{"formula": "ZrCuSn", "sg": "P63mc", "xc": "r2SCAN meta-GGA", "shear modulus [GPa]": 67.0, "modulus of elasticity [GPa]": 167, "Poisson's coefficient ν": 0.25, "mass density [g/cm³]": 8.06, "modulus of hydrostatic compression [GPa]": 110, "universal elastic anisotropy index": 0.14}
{"formula": "AgInI₄", "sg": "#82", "xc": "r2SCAN shifted to the HSE06 gap+SOC", "theoretical optical absorption onset relative to E_g [eV]": 0.03, "direct absorption edge (α = 10 μm⁻¹) [eV]": 3.15, "absorption coefficient at 589 nm from direct transitions [per μm]": 0.00, "ideal solar cell efficiency for a 0.5 μm thick absorber with direct absorption only [%]": 10.7}
{"formula": "fluor-topaz (Al₂SiO₄F₂)", "xc": "r2SCAN meta-GGA", "highest LO frequency of the IR-active modes [cm-1]": 1052}
{"formula": "LaGe", "sg": "#63", "xc": "r2SCAN meta-GGA", "number of electrons in occupied 5d states per La atom": 2.2, "DOS-weighted average of E − E_F over occupied La 5d states [eV]": -1.91, "number of electrons in occupied 4f states per La atom": 0.1, "DOS-weighted average of E − E_F over occupied La 4f states [eV]": -1.51, "number of electrons in occupied 4s states per Ge atom": 1.3, "DOS-weighted average of E − E_F over occupied Ge 4s states [eV]": -8.26}